[r²SCAN] Ta5BN2 (R-3m): unit-cell volume (hexagonal axes, Z = 6) = 620.2 Å³
[PET-MAD-S 1.6 (machine-learned potential)] CsF₃Li₂ (Immm): unit-cell volume (Z = 2) = 161.0 Å³
[PET-OMAD-S (machine-learned potential)] Ga₃InSb₄ (R3m): unit-cell volume (hexagonal axes) = 720.2 Å³, number of formula units Z = 3
[PET-OMat-S (machine-learned potential)] thortveitite-type YDS: unit-cell volume = 293.2 Å³, number of atoms in the cell = 22
[PBE] Hf3Ta5Si8 (Pm): unit-cell volume (16 atoms) = 257.4 Å³
[mBEEF] Br₃CaCd₂Sb (P4/mmm): unit-cell volume (7 atoms) = 218.5 Å³, volume per atom = 31.22 Å³
[MACE-MPA-0 (machine-learned potential)] Fe₂GeO₄ (Fd-3m): unit-cell volume = 630.6 Å³, number of formula units Z = 8
[r²SCAN+rVV10] C₂₅H₂₈O₄ (P1): unit-cell volume = 481.6 Å³, number of atoms in the cell = 57
[r²SCAN] WMo2C2O2 (R-3m): unit-cell volume (hexagonal axes) = 463.7 Å³, number of formula units Z = 6
[PBEsol] AlCl₆Cs₂Li (P-3m1): unit-cell volume = 264.2 Å³, number of formula units Z = 1
[r²SCAN] Ce₇Rh₃ (P6₃mc): unit-cell volume = 538.8 Å³, number of formula units Z = 2
[PBEsol] B₄C₄LaY (P4/m): unit-cell volume = 106.8 Å³, number of formula units Z = 1
[PET-OMAD-S (machine-learned potential)] Ag₂BaPd₄Sr₃ (C2): unit-cell volume = 480.8 Å³, number of formula units Z = 2
[MACE-MPA-0 (machine-learned potential)] KLaNbO₆Ru (F-43m): unit-cell volume = 517.5 Å³, number of formula units Z = 4
[r²SCAN+rVV10] Bi₂Cs₂Pd (Cmcm): unit-cell volume (20 atoms) = 797.2 Å³, volume per atom = 39.86 Å³
[r²SCAN+rVV10] La₂O₆ZnZr (P2₁/c): unit-cell volume = 266.2 Å³, number of formula units Z = 2
[OFR2] SbZn₇ (P-6m2): unit-cell volume = 133.4 Å³, number of formula units Z = 1
[r²SCAN] CuSiY (I4₁md): unit-cell volume (Z = 4) = 225.0 Å³, volume per atom = 18.75 Å³
[HSE06] Ge₄Y₅ (C2/m): unit-cell volume = 427.8 Å³, number of atoms in the cell = 18, volume per atom = 23.77 Å³
[r²SCAN+rVV10] BiGaO₃ (Cm): unit-cell volume (Z = 2) = 127.7 Å³
[PET-MAD-S 1.6 (machine-learned potential)] MoPd₃ (R-3m): unit-cell volume (hexagonal axes, Z = 3) = 181.6 Å³
[PBEsol] K2TaNbO6 (Pm): unit-cell volume = 127.3 Å³, number of formula units Z = 1, volume per atom = 12.73 Å³
[PBEsol] BaYSb (P4/nmm): unit-cell volume (6 atoms) = 207.0 Å³
[PBEsol] orthorhombic platinum silicide (Pnma): unit-cell volume (Z = 4) = 119.6 Å³, volume per atom = 14.95 Å³